Calculated properties

Task: estimate the DFT-HSE06 result for CuAsO$_{4}$ (C2/c).
Answer: calculated bandgap 2.69 eV

Q: What does r2SCAN + SOC give for Mn$_{2}$Ac$_{3}$NaO$_{9}$ (P-3m1)?
A: The anisotropy constant K is -0.047 MJ/m³ and the MAE is -0.027 meV per magnetic atom.